First-principles data

* rubidium nickel chloride Rb2NiCl6 (Fm-3m, #225): r2SCAN+U+rVV10 heat capacity at constant volume (50 K) 81.0 J/(mol K), heat capacity at constant volume (100 K) 145.8 J/(mol K), heat capacity at constant volume (200 K) 195.3 J/(mol K), heat capacity at constant volume (298 K) 209.7 J/(mol K), heat capacity at constant volume (600 K) 220.5 J/(mol K), heat capacity at constant volume (1000 K) 223.2 J/(mol K)
* Mo2CrSe2S4 (R3m, #160): r2SCAN+rVV10 heat capacity at constant volume (50 K) 30.6 J/(mol K), heat capacity at constant volume (100 K) 90.0 J/(mol K), heat capacity at constant volume (200 K) 165.6 J/(mol K), heat capacity at constant volume (298 K) 194.4 J/(mol K), heat capacity at constant volume (600 K) 216.0 J/(mol K), heat capacity at constant volume (1000 K) 221.4 J/(mol K)
* indium chromium titanium fluoride In2CrTiF8 (P-1, #2): r2SCAN+U+rVV10 heat capacity at constant volume (50 K) 72 J/(mol K), heat capacity at constant volume (100 K) 144 J/(mol K), heat capacity at constant volume (200 K) 223 J/(mol K), heat capacity at constant volume (298 K) 257 J/(mol K), heat capacity at constant volume (600 K) 287 J/(mol K), heat capacity at constant volume (1000 K) 295 J/(mol K)
* Cs2TiGe3O9 (P63/m): r²SCAN heat capacity at constant volume (50 K) 74 J/(mol K), heat capacity at constant volume (100 K) 146 J/(mol K), heat capacity at constant volume (200 K) 236 J/(mol K), heat capacity at constant volume (298 K) 285 J/(mol K), heat capacity at constant volume (600 K) 344 J/(mol K), heat capacity at constant volume (1000 K) 362 J/(mol K)
* tantalum germanide Ta5Ge3 (I4/mcm, #140): r²SCAN heat capacity at constant volume (50 K) 60.0 J/(mol K), heat capacity at constant volume (100 K) 130.4 J/(mol K), heat capacity at constant volume (200 K) 176.8 J/(mol K), heat capacity at constant volume (298 K) 188.8 J/(mol K), heat capacity at constant volume (600 K) 196.8 J/(mol K), heat capacity at constant volume (1000 K) 198.4 J/(mol K)
* perovskite VTmO3: r2SCAN+U heat capacity at constant volume (50 K) 14.0 J/(mol K), heat capacity at constant volume (100 K) 37.0 J/(mol K), heat capacity at constant volume (200 K) 75.5 J/(mol K), heat capacity at constant volume (298 K) 96.5 J/(mol K), heat capacity at constant volume (600 K) 116.0 J/(mol K), heat capacity at constant volume (1000 K) 121.5 J/(mol K)
* CuEuSeF (P4/nmm, #129): r²SCAN heat capacity at constant volume (50 K) 39.6 J/(mol K), heat capacity at constant volume (100 K) 69.6 J/(mol K), heat capacity at constant volume (200 K) 89.6 J/(mol K), heat capacity at constant volume (298 K) 94.8 J/(mol K), heat capacity at constant volume (600 K) 98.4 J/(mol K), heat capacity at constant volume (1000 K) 99.2 J/(mol K)
* ordered Cd0.75Zn0.25S (P-43m, #215): r²SCAN heat capacity at constant volume (50 K) 16.2 J/(mol K), heat capacity at constant volume (100 K) 29.2 J/(mol K), heat capacity at constant volume (200 K) 42.0 J/(mol K), heat capacity at constant volume (298 K) 46.0 J/(mol K), heat capacity at constant volume (600 K) 48.8 J/(mol K), heat capacity at constant volume (1000 K) 49.6 J/(mol K)
* clinobarylite (Be2BaSi2O7): r²SCAN heat capacity at constant volume (50 K) 25 J/(mol K), heat capacity at constant volume (100 K) 64 J/(mol K), heat capacity at constant volume (200 K) 131 J/(mol K), heat capacity at constant volume (298 K) 182 J/(mol K), heat capacity at constant volume (600 K) 256 J/(mol K), heat capacity at constant volume (1000 K) 282 J/(mol K)
* honeycomb layered Co2Na3SbO6: r2SCAN+U heat capacity at constant volume (50 K) 25 J/(mol K), heat capacity at constant volume (100 K) 95 J/(mol K), heat capacity at constant volume (200 K) 194 J/(mol K), heat capacity at constant volume (298 K) 241 J/(mol K), heat capacity at constant volume (600 K) 282 J/(mol K), heat capacity at constant volume (1000 K) 293 J/(mol K)
* ordered Fe3Ge0.5Si0.5 (P4/mmm, #123): r²SCAN heat capacity at constant volume (50 K) 13.6 J/(mol K), heat capacity at constant volume (100 K) 48.4 J/(mol K), heat capacity at constant volume (200 K) 80.8 J/(mol K), heat capacity at constant volume (298 K) 90.4 J/(mol K), heat capacity at constant volume (600 K) 97.2 J/(mol K), heat capacity at constant volume (1000 K) 98.8 J/(mol K)
* niobium sulfide NbS (P-6m2, #187): r²SCAN heat capacity at constant volume (50 K) 6.4 J/(mol K), heat capacity at constant volume (100 K) 21.2 J/(mol K), heat capacity at constant volume (200 K) 38.0 J/(mol K), heat capacity at constant volume (298 K) 43.8 J/(mol K), heat capacity at constant volume (600 K) 48.2 J/(mol K), heat capacity at constant volume (1000 K) 49.2 J/(mol K)
* CaInF3 (R3m): r²SCAN heat capacity at constant volume (50 K) 36.0 J/(mol K), heat capacity at constant volume (100 K) 71.0 J/(mol K), heat capacity at constant volume (200 K) 103.0 J/(mol K), heat capacity at constant volume (298 K) 114.0 J/(mol K), heat capacity at constant volume (600 K) 122.0 J/(mol K), heat capacity at constant volume (1000 K) 123.5 J/(mol K)
* Heusler InAg2Gd: r²SCAN heat capacity at constant volume (50 K) 58.4 J/(mol K), heat capacity at constant volume (100 K) 85.6 J/(mol K), heat capacity at constant volume (200 K) 96.0 J/(mol K), heat capacity at constant volume (298 K) 98.0 J/(mol K), heat capacity at constant volume (600 K) 99.2 J/(mol K), heat capacity at constant volume (1000 K) 99.6 J/(mol K)
* Mg2BN2Br (C2/c): r²SCAN heat capacity at constant volume (50 K) 22.8 J/(mol K), heat capacity at constant volume (100 K) 51.0 J/(mol K), heat capacity at constant volume (200 K) 88.2 J/(mol K), heat capacity at constant volume (298 K) 108.6 J/(mol K), heat capacity at constant volume (600 K) 132.0 J/(mol K), heat capacity at constant volume (1000 K) 141.6 J/(mol K)
* magnesium nickel tantalum oxide Mg2Ni2Ta2O9 (P-3c1, #165): r2SCAN+U heat capacity at constant volume (50 K) 30 J/(mol K), heat capacity at constant volume (100 K) 100 J/(mol K), heat capacity at constant volume (200 K) 218 J/(mol K), heat capacity at constant volume (298 K) 280 J/(mol K), heat capacity at constant volume (600 K) 345 J/(mol K), heat capacity at constant volume (1000 K) 363 J/(mol K)